DFT results

Crystal	Symmetry	Method	Cell volume [Å³]	Number of atoms in the cell
Mg₂STe	Pmc2₁	AM05	225.8	8